Simulation summary

r2SCAN run on trigonal Ag3PO4 (silver orthophosphate) in P-3m1, uniaxial strain ε = -0.5% along [11-20] finished: softest optical mode frequency at q = 0 (negative if unstable) = 31.29 cm-1